Calculated properties

compound & symmetry & method & result \\
\hline
CrAl2ScN & P4/mmm & GGA-PBEsol & volume of the conventional unit cell (Z = 1) 68.09 Å³ \\
SrCaO2 & Pnma & MACE-MPA-0 (machine-learned potential) & volume of the conventional unit cell 260.3 Å³; number of formula units Z 4 \\
orthorhombic Ge11S14 & Amm2, orthorhombic & r²SCAN+D4 & volume of the conventional unit cell (Z = 2) 1247 Å³ \\
bcc Nb & - & revPBE & volume of the conventional unit cell (2 atoms) 36.82 Å³; volume per atom 18.41 Å³ \\
rhombohedral InGe6Te8 & R-3, rhombohedral & optB88-vdW & volume of the conventional unit cell (hexagonal axes, 45 atoms) 1386 Å³ \\
rutile-type OsO2 & - & MS2 & volume of the conventional unit cell 63.54 Å³; number of formula units Z 2; volume per atom 10.59 Å³ \\
C17H50Br & P1 & r²SCAN+rVV10 & volume of the conventional unit cell 603.8 Å³; number of atoms in the cell 68 \\
wurtzite GaAs & P63mc, hexagonal & GGA-PBEsol & volume of the conventional unit cell (4 atoms) 90.92 Å³ \\
rhombohedral NiCu2Sn3 & R-3c, rhombohedral & r²SCAN & volume of the conventional unit cell (hexagonal axes) 645.8 Å³; number of atoms in the cell 36 \\
rhombohedral Sn2BiTaO6 & R-3, rhombohedral & GGA-PBEsol & volume of the conventional unit cell (hexagonal axes, Z = 3) 433.0 Å³ \\
tetragonal KNaIn2Si2 & P4mm, tetragonal & r²SCAN & volume of the conventional unit cell (6 atoms) 160.3 Å³ \\
tetragonal WCr3 & P4/mmm, tetragonal & r²SCAN & volume of the conventional unit cell 53.40 Å³; number of formula units Z 1 \\
tetragonal Sr4Sb2S & I4/mmm, tetragonal & r²SCAN+SOC & volume of the conventional unit cell (14 atoms) 517.1 Å³; volume per atom 36.93 Å³ \\
tetragonal KScTi2O6 & P4/mmm, tetragonal & SevenNet-l3i5 (machine-learned potential) & volume of the conventional unit cell (10 atoms) 116.3 Å³ \\
orthorhombic Ge3Si11 & Imm2, orthorhombic & r²SCAN+rVV10 & volume of the conventional unit cell 575.5 Å³; number of atoms in the cell 28; volume per atom 20.55 Å³ \\
rhombohedral PbGeSSe & R3m, rhombohedral & GGA-PBE & volume of the conventional unit cell (hexagonal axes) 303.2 Å³; number of formula units Z 3 \\
trigonal TiZnB & P-3m1, trigonal & MACE-MPA-0 (machine-learned potential) & volume of the conventional unit cell (Z = 2) 75.71 Å³; volume per atom 12.62 Å³ \\
rhombohedral ThGe2O6 & R32, rhombohedral & r²SCAN & volume of the conventional unit cell (hexagonal axes, 27 atoms) 307.8 Å³ \\
hexagonal TeAsCl & P63mc, hexagonal & HSE06+D3 & volume of the conventional unit cell (Z = 2) 160.6 Å³; volume per atom 26.76 Å³ \\
orthorhombic Sr8S2TeSe5 & Immm, orthorhombic & HSE & volume of the conventional unit cell (32 atoms) 984.9 Å³ \\
tetragonal YAu2InAl & P4/nmm, tetragonal & LAK & volume of the conventional unit cell (10 atoms) 222.0 Å³ \\
rhombohedral CdZn3PbO6 & R3m, rhombohedral & r²SCAN & volume of the conventional unit cell (hexagonal axes) 434.1 Å³; number of atoms in the cell 33 \\
rhombohedral V3BiSb & R-3m, rhombohedral & GGA-PBEsol & volume of the conventional unit cell (hexagonal axes, 30 atoms) 531.1 Å³ \\
monoclinic Sc2GeSiO7 & Cm, monoclinic & GGA-PBE & volume of the conventional unit cell 270.3 Å³; number of atoms in the cell 22 \\